First-principles data

P-type transport in hexagonal BaLiP (space group P63/mmc, no. 194) was studied in HSE06 + spin-orbit coupling, where its maximum power factor divided by relaxation time at 300 K with a Seebeck coefficient magnitude of at least 100 μV/K equals 6.0 ×10¹⁰ W/(m K² s).
Electrons in cubic Na3Sb (space group Fm-3m) was studied in HSE06 + spin-orbit coupling, where its peak τ-scaled power factor σS²/τ at 300 K equals 6.9 ×10¹⁰ W/(m K² s), its peak τ-scaled power factor σS²/τ at 600 K equals 21 ×10¹⁰ W/(m K² s) and its peak τ-scaled power factor σS²/τ at 900 K equals 38 ×10¹⁰ W/(m K² s).
Holes in CdZn3Te4 (space group P-43m) was studied in HSE06 + spin-orbit coupling, where its peak τ-scaled power factor σS²/τ at 300 K equals 5.8 ×10¹⁰ W/(m K² s), its peak τ-scaled power factor σS²/τ at 600 K equals 16 ×10¹⁰ W/(m K² s) and its peak τ-scaled power factor σS²/τ at 900 K equals 31 ×10¹⁰ W/(m K² s).
P-type transport in tetragonal AlSr2O3F (space group P4/nmm, no. 129) was studied in r²SCAN + spin-orbit coupling, where its peak τ-scaled power factor σS²/τ at 300 K equals 8.7 ×10¹⁰ W/(m K² s), its peak τ-scaled power factor σS²/τ at 600 K equals 16 ×10¹⁰ W/(m K² s) and its peak τ-scaled power factor σS²/τ at 900 K equals 24 ×10¹⁰ W/(m K² s).